Compound & Symmetry & System & Theory & Remark & Result \\
\hline
SrPdS$_2$ (strontium palladium sulfide) & Cmcm, orthorhombic & - & HSE06 & - & calculated band gap 1.45 eV \\
LiFeAlH$_6$ (lithium iron aluminum hydride) & P6$_3$, hexagonal & - & r²SCAN & - & mean Bader effective charge Q$_B$ of Li 0.89 e; mean Bader effective charge Q$_B$ of Fe 0.32 e; mean Bader effective charge Q$_B$ of Al 2.36 e; mean Bader effective charge Q$_B$ of H -0.59 e \\
La$_2$Ni$_3$Si (lanthanum nickel silicide) & P6$_3$/mmc, hexagonal & - & r²SCAN & - & absorption cross section per unit volume of a small sphere in water from 400 to 700 nm 13 μm²/μm³; absorption cross section per unit volume of a small sphere in water from 700 to 1350 nm 4.1 μm²/μm³ \\
Mg2Zn3S5 & Imm2 & neutral S interstitial, 30-atom cell, from the pure elements & r²SCAN & - & E$_{form}$ 1.72 eV \\
CsY$_2$TlS$_4$ (cesium yttrium thallium sulfide) & P-6m2, hexagonal & - & rVV10+SOC & - & arithmetic mean of the Voigt and Reuss shear moduli 25.91 GPa; Hill Young's modulus E$_H$ 65.82 GPa; second-order elastic constant C$_{11}$ 82.49 GPa; second-order elastic constant C$_{12}$ 29.78 GPa; second-order elastic constant C$_{13}$ 29.44 GPa \\
HfZrSnS$_6$ (hafnium zirconium tin sulfide) & R3, rhombohedral & two-dimensional structure, 3 layers thick & rVV10 & - & energy of cleavage 0.37 J/m^2 \\
K1 Se4 Te1 Tl1 & Cm, monoclinic & - & r2SCAN+rVV10 & - & energy above the hull (EAH) 1 meV/atom; atomization energy per atom 2.85 eV/atom; mass density 5.55 g/cm^3; SOC-corrected formation energy -0.462 eV/atom \\
Bi$_2$ScInO$_6$ (bismuth scandium indium oxide) & R3, rhombohedral & - & r2SCAN shifted to the HSE06 gap + SOC & - & refractive index n (λ → ∞) 2.25; electronic contribution to the dielectric constant 5.06; refractive index n (λ = 589 nm) 2.35; double refraction at long wavelengths 0.068; birefringence at a wavelength of 589 nm 0.088; V$_d$ 16 \\
Yb2O3 & Ia-3 & - & r2SCAN shifted to the HSE06 gap & - & optical absorption edge at 10 μm⁻¹ (direct transitions only) 4.69 eV; direct contribution to the absorption coefficient at 589 nm 0.00 per μm; limiting efficiency of a 0.5-micrometre-thick solar cell based on the direct absorption spectrum 0.0 % \\
Cu-Au-Zn compound Cu$_4$AuZn$_8$ & I4/mmm, tetragonal & - & r²SCAN & - & N(E$_F$) with SOC 0.18 per eV per atom \\
Al-Ir-Zn compound AlIrZn$_2$ & I-4m2, tetragonal & - & PBEsol & - & second-order elastic constant C$_{13}$ 117.5 GPa; second-order elastic constant C$_{33}$ 279.7 GPa; second-order elastic constant C$_{44}$ 96.34 GPa; orientationally averaged unscreened plasma frequency 4.883 eV; basal-plane Drude plasma energy ħω_p 5.262 eV; ħω_p,c 4.020 eV \\
SrBe$_2$N$_2$ (strontium beryllium nitride) & I4/mcm, tetragonal & sulfur atom occupying a nitrogen lattice site & r2SCAN with HSE06 band edges & - & transition level ε(1+/0) measured from the VBM 3.02 eV; donor ionization energy (1+/0) 0.04 eV \\
Mg$_2$NiNb$_2$O$_8$ (magnesium nickel niobium oxide) & C2/c, monoclinic & - & r2SCAN+U & - & on-site magnetic moment m_Ni 1.71 μ_B \\
NpNi$_2$Ge$_2$ (neptunium nickel germanide) & I4/mmm, tetragonal & - & LDA & not the ground state & density of states within about 0.2 eV of the Fermi energy 2.251 states/eV per atom; spin polarization near the Fermi level 62.17 %; largest atomic spin magnetic moment 3.305 μ_B \\
As7 Ga8 Sb1 (331) & F-43m, cubic & - & r²SCAN & may be polar & surface formation energy 0.86 J/m^2 \\
α-CuInSe$_2$ & - & - & r²SCAN & - & average vibrational frequency of the copper atoms 113 cm-1; average vibrational frequency of the indium atoms 121 cm-1; average vibrational frequency of the selenium atoms 154 cm-1 \\